AlScB2N4 (No. 156); PET-MAD-S 1.6 (machine-learned potential); unit cell volume 72.84 Å³; number of atoms in the cell 8
Al5P2AsSb2 (No. 160); r2SCAN meta-GGA; volume of the conventional unit cell (hexagonal axes) 1463 Å³; number of atoms in the cell 60; volume per atom 24.38 Å³
nickel cobalt iron selenide NiCo2FeSe6 (No. 146); r2SCAN meta-GGA; unit-cell volume (hexagonal axes, Z = 3) 511.5 Å³; volume per atom 17.05 Å³
Cr2Mn intermetallic (No. 164); r2SCAN+rVV10; unit-cell volume 32.90 Å³; number of atoms in the cell 3